DFT results

With r2SCAN+D3(BJ), we obtain for AlSeF (space group C2/m) a cell volume V of 230.3 Å³, a number of formula units Z of 4 and a volume per atom of 19.20 Å³. Calculations on Ti₂CrSe₄ (space group C2/m) with DFT (r2SCAN) yield a cell volume V (14 atoms) of 284.8 Å³. With hybrid DFT (HSE06), we obtain for AlTi3O8 (space group Pmmn) a cell volume V of 264.7 Å³ and a number of formula units Z of 2. Calculations on Hg₄MgTe₅ (space group I4̄m2) with DFT-PBEsol yield a cell volume V of 687.6 Å³ and a number of formula units Z of 2. Calculations on PdScAs (space group F4̄3m) with r2SCAN+rVV10 yield a cell volume V (12 atoms) of 224.2 Å³. With vdW-DF2, we obtain for Al₂Sc₆O (space group Fm3̄m) a cell volume V of 711.1 Å³, a number of atoms in the cell of 36 and a volume per atom of 19.75 Å³. Calculations on SrSn3Se4 (space group Pm-3m) with DFT-PBEsol yield a cell volume V of 217.5 Å³ and a number of formula units Z of 1. With DFT (r2SCAN), we obtain for InPt₇ (space group Fm3̄m) a cell volume V (32 atoms) of 502.8 Å³. Calculations on BeNaP (space group P2₁3) with r2SCANh yield a cell volume V of 207.6 Å³ and a number of atoms in the cell of 12. Calculations on AlNiIrCo (space group Pmmm) with DFT-PBEsol yield a cell volume V of 47.95 Å³, a number of atoms in the cell of 4 and a volume per atom of 11.99 Å³. Calculations on gallium tribromide (space group P2₁/c) with optB88-vdW yield a cell volume V of 513.3 Å³ and a number of formula units Z of 4. Calculations on Au₂Zr (space group I4/mmm) with revPBE+D3 yield a cell volume V (Z = 2) of 108.5 Å³ and a volume per atom of 18.09 Å³.